Computed values

1. (110)-oriented fluorite-type AuIn2 surface, top layer half a plane of AuIn2, then AuIn2: r²SCAN isotropic part of the surface stress tensor (positive for tension) 0.8 N/m
2. Sr2(O2)F2 (space group C2/m), (110) surface, ending in SrF over O: r²SCAN isotropic part of the surface stress tensor (positive for tension) 1.5 N/m
3. (010)-oriented Sr3CuRhO6 surface (space group C2/c), top layer Sr2O2, then Sr: r²SCAN isotropic part of the surface stress tensor (positive for tension) 1.9 N/m
4. (001)-oriented Cu2CoSnS4 surface (space group I-42m), top layer half a plane of Cu, then 2 S: r²SCAN isotropic part of the surface stress tensor (positive for tension) -0.2 N/m
5. (001)-oriented Ge5Se6 surface (space group C2/m), top layer half a plane of Ge, then 3 Se: r²SCAN isotropic part of the surface stress tensor (positive for tension) 0.5 N/m
6. (0001)-oriented YNiP surface (space group P63/mmc), top layer half a plane of Y, then NiP: r²SCAN isotropic part of the surface stress tensor (positive for tension) -0.2 N/m
7. (110)-oriented Ag2Zn2F7 surface (space group Fd-3m), top layer half a plane of AgZn, then 2 F: r²SCAN isotropic part of the surface stress tensor (positive for tension) 0.7 N/m
8. (110)-oriented Y5Pt2Sb surface (space group I4/mcm), top layer half a plane of Y2Sb2, then 2 Y: r²SCAN isotropic part of the surface stress tensor (positive for tension) 1.1 N/m
9. Sc3Rh5B2 (space group P4/mbm), (110) surface, ending in half a plane of Sc over ScRh2: r²SCAN isotropic part of the surface stress tensor (positive for tension) 2.4 N/m
10. (10-10)-oriented hexagonal Pd2Ge surface (space group P-62m), top layer Pd, then Ge, Pd and Pd2Ge: r²SCAN isotropic part of the surface stress tensor (positive for tension) 0.9 N/m
11. BaMn3O6 (space group C2/m), (010) surface, ending in BaMn3O6 over BaMn3O6: r²SCAN isotropic part of the surface stress tensor (positive for tension) 2.1 N/m
12. HfTi2N (space group Cmmm), (110) surface, ending in half a plane of Hf over Ti: r²SCAN isotropic part of the surface stress tensor (positive for tension) 1.5 N/m
13. (100)-oriented C8HN4O2Rb surface (space group P21/c), top layer OH, then RbCN2: r2SCAN+rVV10 isotropic part of the surface stress tensor (positive for tension) 0.1 N/m
14. (111)-oriented NaIO2F2 surface (space group Cmcm), top layer half a plane of NaF2, then O: r²SCAN isotropic part of the surface stress tensor (positive for tension) 0.0 N/m
15. (101)-oriented FeGa4Al surface (space group I4/mcm), top layer half a plane of Ga2Al, then Ga, Fe, Ga, Ga2Al and Ga: r²SCAN isotropic part of the surface stress tensor (positive for tension) 0.6 N/m
16. (001)-oriented La2NiO4 surface (space group Cmce), top layer half a plane of O, then O: r2SCAN+U isotropic part of the surface stress tensor (positive for tension) -0.1 N/m
17. (120)-oriented wurtzite-stannite Cu2MgSiSe4 surface, top layer CuSe, then MgSe and Se: r²SCAN isotropic part of the surface stress tensor (positive for tension) 0.1 N/m
18. (10-11)-oriented D019 MoCo3 surface, top layer MoCo, then 2 Co: r²SCAN isotropic part of the surface stress tensor (positive for tension) 1.6 N/m
19. (100)-oriented AgAuF4 surface (space group I4/mcm), top layer 2 F, then AgAu: r²SCAN isotropic part of the surface stress tensor (positive for tension) 0.2 N/m
20. (100)-oriented CuSb2F12 surface (space group P-1), top layer F, then F: r2SCAN+rVV10 isotropic part of the surface stress tensor (positive for tension) 0.2 N/m
21. V2Se (space group C2/m), (100) surface, ending in Se over V: r²SCAN isotropic part of the surface stress tensor (positive for tension) -0.4 N/m
22. CsCl-type IrGa (space group Pm-3m), (111) surface, ending in half a plane of Ir over Ga: r²SCAN isotropic part of the surface stress tensor (positive for tension) 3.6 N/m
23. Sc3C (space group R-3m), (10-11) surface, ending in half a plane of Sc over Sc and C: r²SCAN isotropic part of the surface stress tensor (positive for tension) 1.0 N/m
24. BiMoO4F (space group C2/m), (20-1) surface, ending in O over Bi: r²SCAN isotropic part of the surface stress tensor (positive for tension) 0.2 N/m
25. As2SeS2 (space group P21/c), (110) surface, ending in half a plane of S over As, half a plane of S, As, S, As, half a plane of S and Se: r2SCAN+rVV10 isotropic part of the surface stress tensor (positive for tension) 0.3 N/m
26. (10-1)-oriented GaS2 surface (space group P-1), top layer S, then Ga: r2SCAN+rVV10 isotropic part of the surface stress tensor (positive for tension) 0.1 N/m
27. (0001)-oriented ZrMn6GaSn5 surface (space group P-6m2), top layer half a plane of Sn, then Sn: r²SCAN isotropic part of the surface stress tensor (positive for tension) 1.4 N/m
28. (100)-oriented C9H7AgBF4N7 surface (space group P21/m), top layer 2 H, then 2 H, 2 C (out of C4N2), 2 C, 2 C, 3 N, 2 H, C2N2 (out of C4N2), F and F: r2SCAN+rVV10 isotropic part of the surface stress tensor (positive for tension) -0.1 N/m
29. (100)-oriented ZrTa2N surface (space group P4/nmm), top layer ZrTa2N, then ZrTa2N: r²SCAN isotropic part of the surface stress tensor (positive for tension) 2.1 N/m
30. (100)-oriented S-MgCuAl2 surface, top layer MgCuAl2, then MgCuAl2: r²SCAN isotropic part of the surface stress tensor (positive for tension) 1.0 N/m
31. (201)-oriented Zr2Ni2In surface (space group P4/mbm), top layer Ni, then Zr: r²SCAN isotropic part of the surface stress tensor (positive for tension) 1.6 N/m
32. (100)-oriented Y2Cu2In surface (space group P4/mbm), top layer Y, then Cu: r²SCAN isotropic part of the surface stress tensor (positive for tension) 0.9 N/m